Simulation summary

Crystal  Symmetry  Theory  Volume of the conventional unit cell (Z = 1) [Å³]
cubic Cu4OSe  P-43m, no. 215  MACE-MPA-0 (machine-learned potential)  106.4